{"compound": "GePb5C5Sn", "space_group": "Pmm2", "method": "SevenNet-l3i5 (machine-learned potential)", "formation energy [eV per atom]": 1.18}
{"compound": "zinc aluminum sulfide (ZnAl2S4)", "space_group": "I-4", "method": "r2SCAN meta-GGA", "formation energy [eV per atom]": -1.20}